DFT results

Ag3TiF7 (R3m); HSE06+BSE; E_b^exc of the direct-exciton ground state: 1.106 eV; lowest dipole-allowed exciton energy: 2.417 eV
SrTiO3 (R-3); HSE06+BSE; E_b^exc of the direct-exciton ground state: 1.045 eV; lowest dipole-allowed exciton energy: 4.419 eV; 589 nm refractive index with excitonic contributions included: 2.184 [expt.: SrTiO3 (Pm-3m): refractive index 2.41 (visible light)]
CaPbTi2O6 (Pmm2); HSE06+BSE; E_b^exc of the direct-exciton ground state: 0.490 eV; lowest dipole-allowed exciton energy: 4.088 eV; 589 nm refractive index with excitonic contributions included: 2.280
RbPbIrH6 (P3m1); HSE06+BSE; E_b^exc of the direct-exciton ground state: 0.589 eV; lowest dipole-allowed exciton energy: 2.515 eV
Lu2AsPO8 (I-4m2); HSE06+BSE (remark: doubtful); E_b^exc of the direct-exciton ground state: 0.866 eV; 589 nm refractive index with excitonic contributions included: 1.882
W2AlInO8 (Cm); HSE06+BSE; E_b^exc of the direct-exciton ground state: 1.077 eV
NaHSe (I4mm); HSE06+BSE; E_b^exc of the direct-exciton ground state: 0.581 eV; lowest dipole-allowed exciton energy: 2.531 eV
CBrAs (R3m), biaxially strained by -1.5% in the (0001) plane; HSE06+BSE; E_b^exc of the direct-exciton ground state: 2.551 eV; lowest dipole-allowed exciton energy: 3.275 eV